HSE06+D3 run on Zn8Te3Se5 (space group Cm) finished: unit-cell volume = 808.4 Å³, number of formula units Z = 2
HSE run on Sr6LiMgIn4 (space group C2/m) finished: unit cell volume = 833.3 Å³, number of atoms in the cell = 24